First-principles data

crystal	space group	method	remark	result
CoRuPd2Si2	P-4m2	DFT-r2SCAN	doubtful: the result may have an error that comes from the set-up or the analysis	highest zone-centre vibration of the computed cell 412.9 cm⁻¹
Ni6Au3Zn2Cu	C2/m	DFT-r2SCAN	doubtful	highest zone-centre vibration of the computed cell 244.6 cm⁻¹; energy of mixing from Ni2AuZn and Ni2AuCu in the P4/mmm structure 6.976 meV/atom
ordered Mg0.2Cd0.4Hg0.4O	P1	DFT-r2SCAN	-	highest zone-centre vibration of the computed cell 520.3 cm⁻¹
LiMgGaO3	Imm2	DFT-r2SCAN	-	highest zone-centre vibration of the computed cell 609.8 cm⁻¹
ordered In0.75Al0.25Sb0.5As0.5	Pmm2	DFT-r2SCAN	-	highest zone-centre vibration of the computed cell 321.7 cm⁻¹; energy of mixing from In3AlAs4 and In3AlSb4 in the Pmm2 structure 26.01 meV/atom
H2AsPZrO6	P3m1	HSE06+D3	-	highest zone-centre vibration of the computed cell 2533 cm⁻¹
SrMg4S3O2	Cm	DFT-r2SCAN	-	highest zone-centre vibration of the computed cell 511.2 cm⁻¹
RbCl	P63/mmc	PET-OMAD-S (machine-learned potential)	-	highest zone-centre vibration of the computed cell 145.8 cm⁻¹